First-principles data

Within r2SCAN, Ag2ZnIn7 in I4/mmm is found to have a mean imaginary relative permittivity ε″ due to interband transitions in the 800–2500 nm range of 86.7, an average C_abs/V of a small sphere in water (λ = 700–1350 nm) of 1.7 μm² per μm³ and an average C_abs/V of a small sphere in water (λ = 400–700 nm) of 6.7 μm² per μm³. Y7Cu2P3S5 in P3m1 was studied in r2SCAN, where its mean imaginary relative permittivity ε″ due to interband transitions in the 800–2500 nm range equals 19.1, its average C_abs/V of a small sphere in water (λ = 700–1350 nm) equals 16.2 μm² per μm³ and its average C_abs/V of a small sphere in water (λ = 400–700 nm) equals 22.2 μm² per μm³. PrIr₃Be₂ in P6/mmm, No. 191 was studied in r2SCAN, where its mean imaginary relative permittivity ε″ due to interband transitions in the 800–2500 nm range equals 53.5, its average C_abs/V of a small sphere in water (λ = 700–1350 nm) equals 2.5 μm² per μm³ and its average C_abs/V of a small sphere in water (λ = 400–700 nm) equals 20.4 μm² per μm³.